Computed values

[r2SCAN+rVV10] CoMnS2 (space group P-4m2): density ρ = 3.91 g/cc
[HSE06] SrLa2Re4O12 (space group R3), non-spin-polarized: density ρ = 8.50 g/cc
[r²SCAN] CaLuS2 (space group P4/mmm): density ρ = 5.562 g/cc, mean nearest-neighbor separation = 2.748 Å, unit-cell parameter a = 3.895 Å, c-axis length = 5.495 Å, average of the 6 shortest interatomic distances from the Lu site = 2.752 Å
[r²SCAN] Hf4PdCu (space group Cmmm): density ρ = 12.96 g/cc, signed distance to the hull of all other phases (positive above) = 6 meV per atom, cohesive energy = 5.95 eV per atom, density of states at the Fermi level = 0.59 per eV per atom
[r2SCAN+rVV10] amorphous Al0.38Ge0.37Ti0.25O1.81 (remark: a learned potential made the glass): density ρ = 3.838 g/cc, E-modulus = 105.307 GPa, average cation coordination = 4.745, avg. bond length = 1.836 Å, formation energy relative to the pure elements = -2.634 eV per atom
[r²SCAN] Y3In (space group P63/mmc): density ρ = 5.43 g/cc, signed distance to the hull of all other phases (positive above) = 21 meV per atom, cohesive energy = 4.04 eV per atom, density of states at the Fermi level = 0.76 per eV per atom
[r2SCAN+rVV10] HfF4 (space group I4/mmm): density ρ = 6.57 g/cc, cohesive energy = 6.02 eV per atom; vs experimental value: HfF4 (C2/c): cohesive energy 5.97 eV per atom (heats of formation); HfF4 (monoclinic, C2/c): density 7.13 g/cm³
[r²SCAN] HgNi2Se3 (space group P-3m1): density ρ = 8.03 g/cc, signed distance to the hull of all other phases (positive above) = -21 meV per atom, cohesive energy = 3.23 eV per atom, density of states at the Fermi level = 0.20 per eV per atom
[r²SCAN] CuInSnGeAs4 (space group Pc): density ρ = 5.60 g/cc, signed distance to the hull of all other phases (positive above) = 11 meV per atom, density of states at the Fermi level = 0.00 per eV per atom
[r2SCAN+rVV10] amorphous Al0.39Sn0.32Zn0.29O1.51 (remark: a learned potential made the glass): density ρ = 5.06 g/cc
[r2SCAN+U] NiTiMoO6 (space group P42nm): density ρ = 5.19 g/cc
[r²SCAN] TiOF (space group P4/mmm): density ρ = 4.29 g/cc, signed distance to the hull of all other phases (positive above) = 0 meV per atom, cohesive energy = 6.18 eV per atom, density of states at the Fermi level = 0.38 per eV per atom; vs experimental value: TiOF (rutile, P42/mnm): density 4.22 g/cm³ (X-ray density, X-ray cell)
[r2SCAN+rVV10] amorphous Zn42Sn31Zr22In5 oxide (remark: a learned potential made the glass): density ρ = 6.10 g/cc
[r²SCAN] RbCuGeS3 (space group C2/c): density ρ = 3.71 g/cc, signed distance to the hull of all other phases (positive above) = 6 meV per atom, cohesive energy = 3.66 eV per atom
[r²SCAN] LaInGa2O6 (space group Pmc21): density ρ = 7.21 g/cc, signed distance to the hull of all other phases (positive above) = 89 meV per atom, cohesive energy = 5.30 eV per atom
[PBEsol] YScGaN3 (space group Imm2): density ρ = 5.771 g/cc, mean nearest-neighbor separation = 2.190 Å, unit-cell parameter a = 3.195 Å, b = 4.661 Å, c-axis length = 9.492 Å, average of the 6 shortest interatomic distances from the Ga site = 2.242 Å
[r²SCAN] Ag3Pb (space group I4/mmm): density ρ = 11.00 g/cc, signed distance to the hull of all other phases (positive above) = 93 meV per atom, cohesive energy = 2.76 eV per atom, density of states at the Fermi level = 0.29 per eV per atom
[r²SCAN] Hf4AuAlC2 (space group P-6m2): density ρ = 12.1 g/cc
[r2SCAN+rVV10] KWSbO6 (space group Ima2): density ρ = 5.40 g/cc, signed distance to the hull of all other phases (positive above) = -16 meV per atom, cohesive energy = 5.35 eV per atom; vs experimental value: KWSbO6 (pyrochlore-related, Fd-3m): density 5.4886 g/cm³ (powder, calculated from X-ray cell)
[r²SCAN] Li2CdGe (space group P-3m1): density ρ = 4.47 g/cc, signed distance to the hull of all other phases (positive above) = -25 meV per atom, cohesive energy = 2.36 eV per atom, density of states at the Fermi level = 0.07 per eV per atom
[r2SCAN+rVV10] CaCd2Se2S (space group Cmc21): density ρ = 4.31 g/cc, signed distance to the hull of all other phases (positive above) = 139 meV per atom, cohesive energy = 3.40 eV per atom
[r²SCAN] amorphous Co0.8Ta0.14B0.06 (remark: a learned potential made the glass): density ρ = 10.539 g/cc, mean coordination number (MCN) = 12.31, avg. bond length = 2.539 Å, formation energy relative to the pure elements = 0.064 eV per atom
[r²SCAN] trirutile CoTa2O6: density ρ = 8.35 g/cc, signed distance to the hull of all other phases (positive above) = -26 meV per atom, cohesive energy = 6.88 eV per atom
[r2SCAN+rVV10] amorphous Si0.51Li0.33B0.16O1.42 (remark: a learned potential made the glass): density ρ = 2.22 g/cc